- H7K2O9P3 (#2): HSE06 calculated energy band gap 8.34 eV
- Mn2P4Sr (#139): HSE06 calculated energy band gap 0.00 eV